| formula | symmetry | functional | result |
|---|---|---|---|
| tetragonal ScAu2 | I4/mmm | optB86b-vdW | mean atomic volume 18.2 Å^3/atom |
| tetragonal LuScS2 | P4/mmm | r²SCAN | E_form -2.08 eV per atom |